r2SCAN+U gives BaCo2Si2O7 [C2/c] (T/K = 300) a κ_ph of 1.7 W/m·K, an isotopically pure lattice thermal conductivity of 1.7 W/m·K, a lattice thermal conductivity κ_L for 100 nm grains of 1.4 W/m·K, a thermal diffusivity due to phonons of 0.77 mm²/s, a C_V per unit volume of 2.21 MJ/(m³ K) and an anharmonic phonon linewidth as a percentage of phonon frequency (weighted by heat capacity) of 3.0.

r2SCAN+rVV10 predicts that Cs3Mg2Cl7 [I4/mmm] (T/K = 300) has a κ_ph of 1.2 W/m·K, an isotopically pure lattice thermal conductivity of 1.2 W/m·K, a lattice thermal conductivity κ_L for 100 nm grains of 1.0 W/m·K, a thermal diffusivity due to phonons of 0.86 mm²/s, a C_V per unit volume of 1.39 MJ/(m³ K) and an anharmonic phonon linewidth as a percentage of phonon frequency (weighted by heat capacity) of 4.9.

r2SCAN meta-GGA predicts that DyCuS2 [Pnma] (T/K = 300) has a κ_L along a of 1.8 W/m·K, a phonon thermal conductivity along b of 2.4 W/m·K and a κ_lat (c axis) of 1.7 W/m·K.

r2SCAN meta-GGA predicts that SrPb2O2Se [P21/m] (T/K = 600) has a κ_L along a of 0.46 W/m·K, a phonon thermal conductivity along b of 1.1 W/m·K and a κ_lat (c axis) of 0.52 W/m·K.

r2SCAN+rVV10 predicts that RbCaAs [P4/nmm] (at 600 K) has a κ_ph of 0.87 W/m·K, an isotopically pure lattice thermal conductivity of 0.88 W/m·K, a lattice thermal conductivity κ_L for 100 nm grains of 0.77 W/m·K, a thermal diffusivity due to phonons of 0.73 mm²/s, a C_V per unit volume of 1.19 MJ/(m³ K) and an anharmonic phonon linewidth as a percentage of phonon frequency (weighted by heat capacity) of 6.9.

r2SCAN meta-GGA gives O3-type sodium thiochromite [R-3m] (T/K = 600) a κ_ph of 4.2 W/m·K, an isotopically pure lattice thermal conductivity of 4.3 W/m·K, a lattice thermal conductivity κ_L for 100 nm grains of 3.7 W/m·K, a thermal diffusivity due to phonons of 1.9 mm²/s, a C_V per unit volume of 2.26 MJ/(m³ K) and an anharmonic phonon linewidth as a percentage of phonon frequency (weighted by heat capacity) of 2.7.

r2SCAN meta-GGA predicts that wurtzite-stannite Cu2MnGeS4 (T/K = 300) has a κ_L along a of 5.8 W/m·K, a phonon thermal conductivity along b of 5.1 W/m·K and a κ_lat (c axis) of 6.1 W/m·K.

r2SCAN+U gives Ni2ZrSnO6 [R3] (T/K = 300) a κ_L along a of 13 W/m·K, a phonon thermal conductivity along b of 13 W/m·K and a κ_lat (c axis) of 14 W/m·K.